First-principles data

Compound  Space group  Case  Functional  Result
tetragonal Ir5Ni2  I4/mmm  pressure: 2 GPa  PBEsol+DMFT  Sommerfeld coefficient γ 22.036 mJ/(mol K²)
tetragonal TiZn2Ge  P4/mmm  -  PBEsol+DMFT  Sommerfeld coefficient γ 3.392 mJ/(mol K²)
Ag-substituted CuGa2 (1 of 7 Cu sites)  -  -  DFT-r2SCAN  volumetric change from elements to compound -7.62 %; Δ_fH -0.0518 eV/atom; formation energy relative to competing phases 0.016 eV/atom
Pt3CrO8  P63mc  -  DFT-r2SCAN  constant-volume heat capacity (Cv, 50 K) 25 J/(mol K); constant-volume heat capacity (Cv, 100 K) 70 J/(mol K); constant-volume heat capacity (Cv, 200 K) 156 J/(mol K); constant-volume heat capacity (Cv, 298 K) 212 J/(mol K); constant-volume heat capacity (Cv, 600 K) 272 J/(mol K); constant-volume heat capacity (Cv, 1000 K) 289 J/(mol K)
orthorhombic LaCoAl4  Pmma  -  DFT-r2SCAN  vibrational entropy at 50 K 9.6 J/(mol K); vibrational entropy at 100 K 40.8 J/(mol K); vibrational entropy at 200 K 107.4 J/(mol K); vibrational entropy at 298 K 157.8 J/(mol K); vibrational entropy at 600 K 256.2 J/(mol K); vibrational entropy at 1000 K 331.2 J/(mol K)
Mg2HgSe3  Cc  element: Hg  r²SCAN+rVV10, harmonic, at constant volume  lattice specific heat at 298 K in the harmonic approximation (r2SCAN) 139.8 J/(mol K)
monoclinic BaGe2O4  P21/c  -  PET-MAD, harmonic, at constant volume, on a structure that the potential relaxed and DFT didn't  harmonic phonon heat capacity at 298 K calculated with a machine-learned potential 137.2 J/(mol K)
monoclinic V3CoNi2Si3  P21/c  -  PBEsol+DMFT at 600 K with a fixed double counting  magnetic-ion PDOS normalized to the total DOS at the poorer DMFT gap edge (0 when the gap is absent or determined by a wide band) 0.00 %; electronic heat capacity coefficient by DMFT 26.1 mJ/(mol K²)
monoclinic Ca2PtZn  P21/m  -  DFT-r2SCAN  formation energy relative to the convex hull 0.0 meV/atom; cohesive energy per atom 3.54 eV per atom; D(E_F) 0.53 per eV per atom; band-structure Sommerfeld coefficient γ_band 5.00 mJ/(mol K²); density 5.81 g/cc; energy of formation including the spin-orbit interaction -0.689 eV per atom
orthorhombic Fe13Si3  Amm2  -  DFT-r2SCAN  formation energy relative to the convex hull 57 meV/atom; cohesive energy per atom 4.78 eV per atom; D(E_F) 0.47 per eV per atom; band-structure Sommerfeld coefficient γ_band 17.6 mJ/(mol K²); density 7.27 g/cc
tetragonal MgHfPt2Sb2  I-42d  -  DFT-r2SCAN  formation energy relative to the convex hull 0.0 meV/atom; cohesive energy per atom 5.05 eV per atom; D(E_F) 0.002 per eV per atom; band-structure Sommerfeld coefficient γ_band 0.024 mJ/(mol K²); density 10.91 g/cc; energy of formation including the spin-orbit interaction -0.949 eV per atom
tetragonal MoTc4Si3  I4/mcm  -  r²SCAN, harmonic, at constant volume  lattice specific heat at 298 K in the harmonic approximation (r2SCAN) 176.8 J/(mol K)
orthorhombic Y4GeSi3  Pmm2  -  DFT-r2SCAN  formation energy relative to the convex hull 5 meV/atom; cohesive energy per atom 5.21 eV per atom; D(E_F) 0.46 per eV per atom; band-structure Sommerfeld coefficient γ_band 8.72 mJ/(mol K²); density 4.84 g/cc
hexagonal Ti2Se  P63/mmc  fixed Hf2Se cell  PBEsol+DMFT  Sommerfeld coefficient γ 7.398 mJ/(mol K²)
orthorhombic Ti3Rh  Cmcm  -  DFT-r2SCAN  formation energy relative to the convex hull 32 meV/atom; cohesive energy per atom 5.34 eV per atom; D(E_F) 0.62 per eV per atom; band-structure Sommerfeld coefficient γ_band 5.88 mJ/(mol K²); density 6.52 g/cc
monoclinic Co4Pd3Pt2  C2/m  -  PBEsol+DMFT  Sommerfeld coefficient γ 236.25 mJ/(mol K²)
Ba4GeSeBr2  P2/m  -  r²SCAN+rVV10  formation energy relative to the convex hull 11 meV/atom; cohesive energy per atom 4.13 eV per atom; D(E_F) 0.10 per eV per atom; band-structure Sommerfeld coefficient γ_band 1.84 mJ/(mol K²); density 4.67 g/cc
rhombohedral Nb2Ru3Ge2  R3m  -  DFT-r2SCAN  constant-volume heat capacity (Cv, 50 K) 31.5 J/(mol K); constant-volume heat capacity (Cv, 100 K) 98.7 J/(mol K); constant-volume heat capacity (Cv, 200 K) 149.1 J/(mol K); constant-volume heat capacity (Cv, 298 K) 162.4 J/(mol K); constant-volume heat capacity (Cv, 600 K) 171.5 J/(mol K); constant-volume heat capacity (Cv, 1000 K) 173.6 J/(mol K)
cubic Rb2SiF6  Fm-3m  -  DFT-r2SCAN  vibrational entropy at 50 K 38.7 J/(mol K); vibrational entropy at 100 K 95.4 J/(mol K); vibrational entropy at 200 K 181.8 J/(mol K); vibrational entropy at 298 K 247.5 J/(mol K); vibrational entropy at 600 K 385.2 J/(mol K); vibrational entropy at 1000 K 495.0 J/(mol K)
rhombohedral AgHf4S8  R-3m  -  DFT-r2SCAN  formation energy relative to the convex hull 74 meV/atom; cohesive energy per atom 5.59 eV per atom; D(E_F) 0.36 per eV per atom; band-structure Sommerfeld coefficient γ_band 11.2 mJ/(mol K²); density 6.01 g/cc; energy of formation including the spin-orbit interaction -1.588 eV per atom
orthorhombic TiV2Ir  Ama2  -  DFT-r2SCAN  formation energy relative to the convex hull 42 meV/atom; cohesive energy per atom 5.86 eV per atom; D(E_F) 0.73 per eV per atom; band-structure Sommerfeld coefficient γ_band 6.88 mJ/(mol K²); density 10.06 g/cc; energy of formation including the spin-orbit interaction -0.581 eV per atom
tetragonal Co2PdGeSi2  P4/mmm  -  PBEsol+DMFT  Sommerfeld coefficient γ 28.962 mJ/(mol K²)
orthorhombic Sc2CrB6  Pbam  -  DFT-r2SCAN  formation energy relative to the convex hull 1 meV/atom; cohesive energy per atom 6.20 eV per atom; D(E_F) 0.19 per eV per atom; band-structure Sommerfeld coefficient γ_band 4.05 mJ/(mol K²); density 4.09 g/cc
SrLa4Zn5  P4/mmm  -  DFT-r2SCAN  formation energy relative to the convex hull 16 meV/atom; cohesive energy per atom 2.79 eV per atom; D(E_F) 0.78 per eV per atom; band-structure Sommerfeld coefficient γ_band 18.3 mJ/(mol K²); density 5.97 g/cc